First-principles data

## Nb₃Co₈Pt (P3m1, no. 156), at 6 GPa
r²SCAN results
change in cell volume: -2.698 %

## Pt5SnSb (P4/mmm), at 12 GPa
r²SCAN results
change in cell volume: -5.160 %

## Ba₃FeBi₂O₉ (P3̄m1, no. 164), at 3 GPa
r²SCAN results
change in cell volume: -2.148 %

## r-BN (R3m), at 3 GPa
r2SCAN+rVV10 results
change in cell volume: -5.734 %

## Ba₃FeSn₂O₉ (P3̄m1, no. 164), at 2.5 GPa
r²SCAN results
change in cell volume: -1.548 %

## C₃H₂₀Cl₂N₂O₅Pt (P1̄, no. 2), at 1 GPa
r2SCAN+D3(BJ) results
remark: doubtful: two programs disagree under rVV10
change in cell volume: -5.456 %

## stannite Cu₂ZnSiTe₄, at 1.5 GPa
HSE results
change in cell volume: -2.617 %

## Ga₃B₄P₇ (I4̄m2, no. 119), at 1.5 GPa
HSE results
change in cell volume: -1.150 %

## PtS₂ (R3̄m, no. 166), at 2 GPa
HSE06+D3 results
change in cell volume: -5.482 %